Compound	Functional	Remark	Glass-limit thermal conductivity at room temperature from Cahill's formula [W/(m·K)]	High-T Cahill-Watson-Pohl minimum thermal conductivity [W/(m·K)]	Longitudinal sound velocity [km s⁻¹]	Transverse acoustic velocity [km s⁻¹]
45.5La2O3-29.9SiO2-20.9HfO2-3.7Ta2O5 glass (mol%)	r2SCAN+rVV10	a learned potential made the glass	0.78	0.85	4.58	2.33
26.1Al2O3-39.2SiO2-30.1MgO-4.6P2O5 glass (mol%)	r2SCAN+rVV10	a learned potential made the glass	1.3	1.6	6.92	3.81
75.4SiO2-9.3Al2O3-15.3CaO glass (mol%)	r2SCAN+rVV10	a learned potential made the glass	1.0	1.2	5.71	3.36
amorphous In64Zn22Sn14 oxide	r2SCAN+rVV10	a learned potential made the glass	0.90	1.0	5.05	2.46
42.9La2O3-35.7TiO2-14.3ZrO2-7.1SiO2 glass (mol%)	r2SCAN+rVV10	a learned potential made the glass	0.82	0.91	4.93	2.42
71.8TiO2-28.2Nb2O5 glass (mol%)	r2SCAN+rVV10	a learned potential made the glass	1.0	1.1	5.42	2.87
82TiO2-18BaO glass (mol%)	r2SCAN+rVV10	a learned potential made the glass	1.0	1.2	5.54	2.99
50.4B2O3-49.6CaO glass (mol%)	r2SCAN+rVV10	a learned potential made the glass	1.1	1.4	6.06	3.17
50.9Ta2O5-27.7Ga2O3-21.4HfO2 glass (mol%)	r2SCAN+rVV10	a learned potential made the glass	0.81	0.88	4.18	2.33
62SnO2-24ZnO-14HfO2 glass (mol%)	r2SCAN+rVV10	a learned potential made the glass	0.95	1.1	5.09	2.61
amorphous Ta61Bi29Al10 oxide	r2SCAN+rVV10	a learned potential made the glass	0.68	0.73	3.66	1.97
74.2SiO2-16.5CaO-3.1P2O5-6.2TiO2 glass (mol%)	r2SCAN+rVV10	a learned potential made the glass	0.98	1.1	5.34	3.16
Sb33Ge14Te53 glass	r2SCAN+rVV10	a learned potential made the glass; its conductivities tend to be high	0.25	0.25	2.29	1.24
21.2Ta2O5-8.5TiO2-70.3TeO2 glass (mol%)	r2SCAN+rVV10	a learned potential made the glass	0.66	0.69	3.52	2.02
Hf0.53Y0.47O1.513N0.168 glass	r2SCAN+rVV10	a learned potential made the glass	0.89	0.98	4.94	2.54
Zr0.61Hf0.39O0.8N0.8 glass	r2SCAN+rVV10	a learned potential made the glass	0.98	1.1	5.44	2.82
90.5Ta2O5-9.5HfO2 glass (mol%)	r2SCAN+rVV10	a learned potential made the glass	0.80	0.86	4.20	2.35
Si0.78Zr0.22O1.106N0.596 glass	r2SCAN+rVV10	a learned potential made the glass	1.2	1.4	6.61	3.78
72.6SnO2-12.7In2O3-8.9Ga2O3-5.7Al2O3 glass (mol%)	r2SCAN+rVV10	a learned potential made the glass	0.99	1.1	5.30	2.76